KLi2AcAs2 (space group P-3m1, No. 164) was studied in r2SCAN+rVV10, where its electron effective mass for density of states calculations equals 2.2 m_0, its conduction-band effective DOS at 300 K equals 8.4e+19 cm⁻³, its splitting between the lowest and second-lowest conduction bands equals 1.48 eV, its effective mass of a hole (m*h) equals 0.61 m_0, its density of states effective mass of holes equals 1.2 m_0 and its Nv at 300 K equals 3.3e+19 cm⁻³.

CsVMo2O8 (space group P-3m1) was studied in r2SCAN+U, where its electron effective mass for density of states calculations equals 12 m_0, its conduction-band effective DOS at 300 K equals 1.1e+21 cm⁻³, its energy offset of the next same-spin conduction band equals 0.75 eV, its effective mass of a hole (m*h) equals 5.9 m_0, its density of states effective mass of holes equals 10 m_0 and its Nv at 300 K equals 8e+20 cm⁻³.

Within r2SCAN, YBiO3 (space group C2/m, No. 12) is found to have an electron effective mass for density of states calculations of 1.3 m_0, a conduction-band effective DOS at 300 K of 3.7e+19 cm⁻³, a splitting between the lowest and second-lowest conduction bands of 0.17 eV, an effective mass of a hole (m*h) of 2.5 m_0, a density of states effective mass of holes of 4.5 m_0 and a Nv at 300 K of 2.4e+20 cm⁻³.

Within r2SCAN+U, LiZnNiF6 (space group P42nm, No. 102) is found to have an electron effective mass for density of states calculations of 2.1 m_0, a conduction-band effective DOS at 300 K of 7.8e+19 cm⁻³, an energy offset of the next same-spin conduction band of 0.00 eV, a spin splitting between the conduction band edges of 1.74 eV, an effective mass of a hole (m*h) of 3.9 m_0 and a density of states effective mass of holes of 9.8 m_0.